DFT results

Crystal  Symmetry  Method  mh (∥ ab) [m₀]  Hole eff. mass (c direction) [m₀]
CsCaCrCl6  P312  r2SCAN+U+rVV10  13  19